r²SCAN run on cubic Ti₆GaSn (space group Pm3̄, cubic) finished: Ti atomic magnetic moment μ(Ti) = 0.77 μB, Ga atomic magnetic moment μ(Ga) = -0.06 μB, Sn atomic magnetic moment μ(Sn) = -0.04 μB
anisotropic Eliashberg theory in PBEsol run on B27 titanium monosilicide finished: critical temperature within the anisotropic Migdal–Eliashberg formalism = 0.0 K
r2SCAN+rVV10 run on rhombohedral AgUSe₃ (space group R3̄, rhombohedral) finished: E_f = -0.92 eV atom⁻¹
PBEsol run on YRu2GeSi (space group I4mm) finished: bulk modulus = 156 GPa